When Cr substituting for Al in Al<sub>4</sub>GeO<sub>8</sub> [C2/m] (4i site at (0.46, 0, 0.29)) is calculated with HSE06, the transition level ε(+2/+1) measured from the VBM is 0.22 eV, the transition level ε(+2/+1) measured down from the CBM is 5.73 eV, the transition level ε(+1/0) measured from the VBM is 2.38 eV, the transition level ε(+1/0) measured down from the CBM is 3.57 eV, the transition level ε(0/−1) measured from the VBM is 4.28 eV and the transition level ε(0/−1) measured down from the CBM is 1.66 eV.
When YRh<sub>2</sub>Pt [R-3m] is calculated with r2SCAN, the imaginary part of the interband dielectric function at 3 eV is 16 and the imaginary part of the interband dielectric function at 5 eV is 6.9.
We ran r2SCAN on MgRhOsO<sub>6</sub> [P4<sub>2</sub>nm] and found that its valence-band separation E<sub>v1</sub> − E<sub>v2</sub> within the VBM spin channel is 0.00 eV.
When AcPuO<sub>5</sub> [Immm] is calculated with HSE06, the calculated E<sub>g</sub> is 2.95 eV.
When the (110) surface of W3Fe3N [Fd-3m] (ending in half a plane of Fe over 2 W) is calculated with r2SCAN, the work function is 4.16 eV.
When CaAlSiN<sub>3</sub> [P2<sub>1</sub>] (at a temperature of 600 K) is calculated with r2SCAN, the cubic force at classical thermal amplitudes (% of harmonic) is 18, the Γ<sub>4ph</sub> as a percentage of Γ<sub>total</sub> for heat-carrying phonons is 7 and the percentage of κ<sub>lat</sub> carried by phonon coherences is 6.
When single-layer MoSe<sub>2</sub> contacted by Pb(111) is calculated with r²SCAN+rVV10 with HSE06 band edges (remark: this method failed a lab check: a barrier's change between two contacts, against spectra), the φ<sub>Bn</sub> is 0.452 eV and the φ<sub>Bp</sub> is 1.353 eV.
When Na<sub>2</sub>CoF<sub>4</sub> [Pbam] is calculated with r²SCAN+U, the ΔE<sub>f</sub> is -2.73 eV per atom.
We ran r²SCAN+rVV10 on the LaB<sub>6</sub>(111)/AlInAs<sub>2</sub>(100) [zincblende (110)] interface (remark: this method failed a lab check: work of separation) and found that its separation work is 0.76 J/m^2.
We ran HSEsol on CsLu(AsO<sub>4</sub>)F [Pna2<sub>1</sub>] and found that its net magnetization is 0.00 Bohr magnetons per atom.
When Mg5AgIn2Ga2 [P4/mbm] is calculated with r2SCAN, the Ag 4d partial density of states at the Fermi level per eV per Ag atom is 0.030, the In 5s partial density of states at the Fermi level per eV per In atom is 0.079, the In 5p partial density of states at the Fermi level per eV per In atom is 0.44, the Ga 4s partial density of states at the Fermi level per eV per Ga atom is 0.078 and the Ga 4p partial density of states at the Fermi level per eV per Ga atom is 0.47.
We ran r2SCAN on Hf3NiPd2GaAl2 [Amm2] and found that its bare intraband plasma frequency ħω_p is 3.06 eV, its minimum Drude plasma frequency over polarization directions is 0.98 eV, its position of the lowest plasmon resonance is 16.63 eV, its solar-weighted absorptance of an optically thick sample is 44 %, its fraction of daylight transmitted by a 10-nm-thick film is 19 % and its hyperbolic bandwidth is 0.38 eV.